At the PET-MAD-S 1.6 (machine-learned potential) level, LiPd2Zn [Fm-3m, No. 225] shows a cell volume V (Z = 4) of 215.7 Å³.
At the r2SCAN+rVV10 level, K3Au3Cl8 [C2/c, No. 15] shows a cell volume V of 1474 Å³, a number of atoms in the cell of 56 and a volume per atom of 26.32 Å³.
According to r2SCAN-L, KLaHfZrO6 [Cm, No. 8] has a cell volume V (Z = 2) of 376.7 Å³ and a volume per atom of 18.83 Å³.
According to SevenNet-l3i5 (machine-learned potential), RuPt2 [C2/m] has a cell volume V (6 atoms) of 90.63 Å³.
At the r²SCAN level, TmMn4Si2 [Cmmm, No. 65] shows a cell volume V of 212.9 Å³, a number of atoms in the cell of 14 and a volume per atom of 15.21 Å³.
At the GGA-PBE level, sulvanite copper tantalum sulfide shows a cell volume V (8 atoms) of 171.5 Å³.
At the r²SCAN level, MgTaPtAu [P4mm, No. 99] shows a cell volume V (4 atoms) of 66.23 Å³ and a volume per atom of 16.56 Å³.
According to PET-OMat-S (machine-learned potential), CoNi4Au3 [Cmmm, No. 65] has a cell volume V of 215.9 Å³, a number of formula units Z of 2 and a volume per atom of 13.49 Å³.